Simulation summary

Compound	Symmetry	Functional	Mean Bader basin volume (Sb) [Å³]	Mean Bader basin volume (Po) [Å³]	Mean Bader basin volume (S) [Å³]
Po₂SSb₂	R3̄m	r2SCAN+rVV10	24.9	40.5	24.8